Computed values

* L10 NiMn [P4/mmm]: HISS conventional cell volume 26.00 Å³, number of atoms in the cell 2, volume per atom 13.00 Å³
* AuCuSn2 [P-31m]: PET-OMat-S (machine-learned potential) conventional cell volume 261.0 Å³, number of formula units Z 3, volume per atom 21.75 Å³
* WIrTe₄ [Cm]: r²SCAN+rVV10 conventional cell volume 317.8 Å³, number of formula units Z 2, volume per atom 26.48 Å³
* SnSi2 [Imm2]: PET-MAD-S 1.6 (machine-learned potential) conventional cell volume (12 atoms) 296.1 Å³
* Pt [Fm-3m]: GFN1-xTB (tight binding) conventional cell volume (4 atoms) 69.21 Å³
* Mg₅CdS₅Se [P3m1]: HSEsol conventional cell volume 278.8 Å³, number of formula units Z 1, volume per atom 23.23 Å³
* Cu₂Ba₂O₃ [P-1]: MACE-MPA-0+D3(BJ) (machine-learned potential) conventional cell volume (Z = 1) 148.1 Å³, volume per atom 21.16 Å³
* In₂Cu [P4/mmm]: DFT-PBEsol conventional cell volume (Z = 1) 59.82 Å³
* TiNbCrMnNi [P4/nmm]: DFT (r2SCAN) conventional cell volume 271.2 Å³, number of formula units Z 4
* Ba2Ge3Si [P-6m2]: hybrid DFT (HSE06) conventional cell volume 164.7 Å³, number of formula units Z 1
* Li [Im-3m]: MACE-MPA-0 (machine-learned potential) conventional cell volume (2 atoms) 40.34 Å³
* cubic TaKO₃: hybrid DFT (HSE06) conventional cell volume (Z = 1) 63.43 Å³, volume per atom 12.69 Å³
* Hg₂AgPd₄ [Immm]: SevenNet-l3i5 (machine-learned potential) conventional cell volume (Z = 2) 242.2 Å³
* C6Br6 [P21/c]: PET-OMat-S+D3(BJ) (machine-learned potential) conventional cell volume (24 atoms) 522.5 Å³, volume per atom 21.77 Å³
* TiPb [Cmcm]: PET-MAD-S 1.6 (machine-learned potential) conventional cell volume (Z = 4) 177.3 Å³
* AlGaSbAs [Pm]: DFT-PBE conventional cell volume 213.9 Å³, number of formula units Z 2
* GeSiO₃ [Amm2]: MACE-MPA-0 (machine-learned potential) conventional cell volume (Z = 2) 126.4 Å³
* WSSe [P-3m1]: PBE+D3(BJ) conventional cell volume (Z = 2) 111.7 Å³, volume per atom 18.61 Å³
* MoWO₆ [P4mm]: DFT-PBE conventional cell volume (8 atoms) 115.1 Å³
* Ir₅Mn₂TiB₂ [P4/mbm]: DFT-PBE conventional cell volume 264.6 Å³, number of atoms in the cell 20, volume per atom 13.23 Å³
* Al2NAs [Pmn21]: DFT (LDA) conventional cell volume 119.9 Å³, number of atoms in the cell 8
* CuAu-ordered GaInSb₂: AM05 conventional cell volume 129.1 Å³, number of formula units Z 1
* BiTe [Fm-3m]: SevenNet-l3i5 (machine-learned potential) conventional cell volume (Z = 4) 275.8 Å³
* La3GaGe [Pmmn]: DFT (r2SCAN) conventional cell volume 293.3 Å³, number of atoms in the cell 10, volume per atom 29.33 Å³